According to r²SCAN, BaAl₂Ge (Pmmn, No. 59) has a unit-cell volume of 399.0 Å³ and a number of formula units Z of 4.
At the PBEsol level, Ba₄Mo₂S₅O₃ (C2/m, No. 12) shows a unit-cell volume (Z = 2) of 567.9 Å³.
At the r²SCAN level, FeSbSe (P21/c) shows a unit-cell volume of 215.5 Å³ and a number of atoms in the cell of 12.
At the MACE-MPA-0 (machine-learned potential) level, SrAuAs (P-6m2) shows a unit-cell volume of 77.56 Å³ and a number of formula units Z of 1.
According to PET-MAD-S 1.6 (machine-learned potential), In₃Ga₂AsSb₄ (Imm2, No. 44) has a unit-cell volume (20 atoms) of 623.5 Å³ and a volume per atom of 31.18 Å³.
According to PBEsol, TaVO₅ (P2/m, No. 10) has a unit-cell volume (Z = 2) of 156.0 Å³.
At the r²SCAN level, Hf₃Co₈Zn (R3m, No. 160) shows a unit-cell volume (hexagonal axes, Z = 3) of 475.6 Å³ and a volume per atom of 13.21 Å³.
At the LDA level, Mo3Cu (Pm-3m) shows a unit-cell volume (4 atoms) of 55.84 Å³ and a volume per atom of 13.96 Å³.